Computed values

Crystal & Symmetry & System & Theory & Result \\
\hline
PbTlI3 & #63 & - & rev-vdW-DF2 & energy of formation -0.64 eV per atom \\
RuV3Zr2(0001) slab & #194 & top layer Ru, then Zr & r2SCAN & work function 3.54 eV \\
C12H16CdN2O8 & #12 & - & r²SCAN+rVV10 & electrons per atom (filled shells, C 2p) 2.6; band centre from the valence band top (filled shells, C 2p) -4.61 eV; electrons per atom (filled shells, O 2p) 4.9; band centre from the valence band top (filled shells, O 2p) -3.03 eV \\
H2Sb2ZrO6 & #164 & - & HSE06+D3 & lowest optical phonon at the zone centre (negative if imaginary) -91.58 cm⁻¹ \\